DFT results

Calculations on Pb2Cu7(AsO4)6 (space group P-1, #2) with r2SCAN+U yield a formation energy of -1.27 eV/atom. Calculations on Sc2IrPdGa4 (space group Amm2, #38) with r2SCAN yield a formation energy of -0.80 eV/atom. Calculations on LiTi(CN2)2 (space group R-3m, #166) with r2SCAN yield a formation energy of -0.61 eV/atom. With TM, we obtain for YGaN2 (space group P3m1, #156) a formation energy of -0.85 eV/atom. With r2SCAN+U, we obtain for Li2NiCr3O8 (space group R-3m, #166) a formation energy of -2.01 eV/atom. Calculations on BaZrO3 (space group Imma, #74) with r2SCAN+rVV10 yield a formation energy of -3.67 eV/atom. In experiments on BaZrO3 (cubic, Pm-3m), the formation enthalpy is -3.6669 eV/atom (298 K). Calculations on BeZn5Te6 (space group P3m1, #156) with PET-MAD-S 1.6 (machine-learned potential) yield a formation energy of -0.55 eV/atom. With r2SCAN, we obtain for Co7Si16As (space group Fm-3m) a formation energy of -0.29 eV/atom. With r2SCAN, we obtain for PbGeO3 (space group Cmc21) a formation energy of -1.59 eV/atom. Calculations on NaInS2 (space group I-42d, #122) with r2SCAN yield a formation energy of -1.08 eV/atom. Calculations on SrPt(SO4)2 (space group C2/m) with r2SCAN yield a formation energy of -1.67 eV/atom. With r2SCAN, we obtain for Hf6Os7Al16 (space group Fm-3m, #225) a formation energy of -0.60 eV/atom.